Q: What does r2SCAN give for Ca2RuSbO6 [P21/c]?
A: The modulus of rigidity (G) is 75.0 GPa, the Young's modulus E is 197 GPa, the Poisson's ratio is 0.31, the ρ is 5.60 g cm⁻³, the B is 172 GPa and the universal anisotropy index (5G_V/GR + KV/KR − 6) is 0.26.

Task: estimate the r2SCAN result for Cd3Zn2SSe4 [#160].
Answer: average electron effective mass 0.11 m_e

Q: What does r2SCAN give for Ni3TiTe4 [P-43m]?
A: The Vzz at the Ni nucleus is 0.14 ×10²¹ V/m², the asymmetry parameter of the electric field gradient at Ni is 0.00, the size of the Ni NMR quadrupolar coupling CQ is 0.564 MHz, the maximum nickel nuclear quadrupole resonance (NQR) frequency is 0.282 MHz, the Vzz at the Ti nucleus is 0.00 ×10²¹ V/m² and the Vzz at the Te nucleus is -24.9 ×10²¹ V/m².

Task: estimate the r2SCAN result for InAlF4 [#140].
Answer: me* in the ab plane 0.39 m_e and effective mass of electrons along the crystallographic c axis 2.8 m_e